Calculated properties

| formula | theory | remark | vibrational entropy at 300 K [k_B per atom] | E_ZPE [meV per atom] |
|---|---|---|---|---|
| amorphous hafnium barium oxynitride (Hf0.61Ba0.39O0.739N0.581) | r²SCAN+rVV10 | a learned potential made the glass | 3.08 | 57.5 |
| amorphous silicon aluminum oxynitride (Si0.78Al0.22O0.582N0.872) | r²SCAN+rVV10 | a learned potential made the glass | 1.37 | 106 |
| Ni0.48Zr0.27P0.25 glass | DFT-r2SCAN | a learned potential made the glass | 3.57 | 38.6 |
| Ni-Pd glass (30 at.% Pd, balance Ni) | DFT-r2SCAN | a learned potential made the glass; some cells are partly ordered | 3.99 | 32.4 |
| amorphous N0.4Si0.36W0.24 | DFT-r2SCAN | a learned potential made the glass; the alloy has partly unmixed | 2.14 | 78.9 |
| amorphous Sb49Ge19S32 | r²SCAN+rVV10 | a learned potential made the glass | 4.74 | 28.7 |
| amorphous Hf0.55La0.36Ta0.09O1.86 | r²SCAN+rVV10 | a learned potential made the glass | 2.72 | 61.7 |
| amorphous Si0.6La0.24B0.16O1.8 | r²SCAN+rVV10 | a learned potential made the glass | 2.01 | 96.5 |
| amorphous Te0.81Ge0.19 | r²SCAN+rVV10 | a learned potential made the glass | 5.95 | 18.5 |
| amorphous Se0.55Ge0.28Te0.17 | r²SCAN+rVV10 | a learned potential made the glass | 5.02 | 26.6 |
| amorphous boron silicon oxynitride (B0.54Si0.46O1.153N0.384) | r²SCAN+rVV10 | a learned potential made the glass | 1.48 | 120 |
| amorphous Al0.38K0.25Ca0.21Si0.16O1.23 | r²SCAN+rVV10 | a learned potential made the glass | 2.30 | 78.0 |
| amorphous Si40Al25Ge22B13 oxide | r²SCAN+rVV10 | a learned potential made the glass; the cells have voids | 1.85 | 98.2 |
| amorphous C-Si (14 at.% Si, balance C, ρ = 2.737 g/cm³) | r²SCAN+rVV10 | a learned potential made the glass | 0.832 | 149 |
| amorphous Sn58In42 oxide | r²SCAN+rVV10 | a learned potential made the glass | 2.50 | 65.4 |
| amorphous Si0.5B0.22Y0.18Al0.1O1.75 | r²SCAN+rVV10 | a learned potential made the glass | 1.84 | 101 |